NiFe (space group Cm), +2% biaxial strain in the (001) plane
functional: PET-OMat-S (machine-learned potential)
energy relative to the unstrained cell: 5.828 meV/atom
mean in-plane stress, positive in tension: 4.010 GPa

MgGeN2 (space group P3m1), +0.8% equibiaxial strain in (0001)
functional: LDA
energy relative to the unstrained cell: 1.462 meV/atom
mean in-plane stress, positive in tension: 2.420 GPa

Ca2ZnN2 (space group I4/mmm), +0.8% equibiaxial strain in (001)
functional: PBE
energy relative to the unstrained cell: 0.799 meV/atom
mean in-plane stress, positive in tension: 1.234 GPa
hole mass (harmonic mean over directions): 0.760 m_e

beta-CoAl, -0.5% equibiaxial strain in (001)
functional: EAM (force field)
energy relative to the unstrained cell: 0.075 meV/atom
mean in-plane stress, positive in tension: -0.157 GPa